Computed values

At the r2SCAN+DMFT on the frontier bands at 600 K level, MgVO3 (space group Cmcm) shows an instantaneous local moment √⟨m_z²⟩ from DMFT for the frontier bands of 1 μ_B.